Calculated properties

[r2SCAN shifted to the HSE06 gap] Cs2YbFe(CN)6 (Fm-3m): α at 589 nm (direct transitions only) = 0.00 per μm, theoretical maximum power conversion efficiency of a 0.5 μm thick solar cell from direct absorption = 10.3 %
[r2SCAN shifted to the HSE06 gap] Tl2BaO4 (Fd-3m): α at 589 nm (direct transitions only) = 0.00 per μm, theoretical maximum power conversion efficiency of a 0.5 μm thick solar cell from direct absorption = 5.7 %
[r2SCAN shifted to the HSE06 gap] InTa6Cl18 (R-3): α at 589 nm (direct transitions only) = 5.1 per μm
[r2SCAN shifted to the HSE06 gap] cubic antiperovskite Mg3AsN: α at 589 nm (direct transitions only) = 0.00 per μm, theoretical maximum power conversion efficiency of a 0.5 μm thick solar cell from direct absorption = 15.8 %
[r2SCAN shifted to the HSE06 gap] CaSnB12 (Fm-3m): α at 589 nm (direct transitions only) = 0.029 per μm, theoretical maximum power conversion efficiency of a 0.5 μm thick solar cell from direct absorption = 3.4 %
[r2SCAN shifted to the HSE06 gap] SrEuMgWO6 (F-43m): α at 589 nm (direct transitions only) = 30 per μm, theoretical maximum power conversion efficiency of a 0.5 μm thick solar cell from direct absorption = 25.6 %
[r2SCAN shifted to the HSE06 gap] Ba2GaRuO6 (Fm-3m): α at 589 nm (direct transitions only) = 0.00 per μm, theoretical maximum power conversion efficiency of a 0.5 μm thick solar cell from direct absorption = 7.6 %
[r2SCAN shifted to the HSE06 gap] K4Pu3ZrO12 (Im-3m): α at 589 nm (direct transitions only) = 0.00 per μm, theoretical maximum power conversion efficiency of a 0.5 μm thick solar cell from direct absorption = 7.4 %
[r2SCAN shifted to the HSE06 gap] K4GdNp3O12 (Im-3m): α at 589 nm (direct transitions only) = 0.00 per μm
[r2SCAN shifted to the HSE06 gap with spin–orbit coupling] cubic K3Bi: α at 589 nm (direct transitions only) = 23 per μm, theoretical maximum power conversion efficiency of a 0.5 μm thick solar cell from direct absorption = 8.1 %
[r2SCAN+rVV10 shifted to the HSE06 gap] Nd3Au3Sb4 (I-43d): α at 589 nm (direct transitions only) = 76 per μm, theoretical maximum power conversion efficiency of a 0.5 μm thick solar cell from direct absorption = 22.3 %